DFT results

Compound & Space group & Functional & Result \\
\hline
zinc tungsten oxide (ZnWO₄) & No. 15 & r²SCAN+rVV10 & electrons per atom (filled shells, Zn 3d) 9.9; band centre from the valence band top (filled shells, Zn 3d) -4.26 eV; electrons per atom (filled shells, W 5d) 3.1; band centre from the valence band top (filled shells, W 5d) -4.27 eV; electrons per atom (filled shells, O 2p) 4.9; band centre from the valence band top (filled shells, O 2p) -2.73 eV \\
CsV2O4(IO3)3 & Ima2 & r²SCAN & nearest neighbours (V–O) 1.61 Å; nearest neighbours (I–O) 1.79 Å; nearest neighbours (Cs–O) 3.00 Å \\
AsI₃Zn₃ & No. 25 & r²SCAN+rVV10 & density 5.11 g/cm³; energy above competing phases -11 meV/atom; cohesive energy 2.30 eV/atom \\
Rh5Te8 & P-3m1 & r²SCAN & colour CIELAB (L*) 76; colour CIELAB (a*) 4; colour CIELAB (b*) -2; colour CIELAB (C*) 5 \\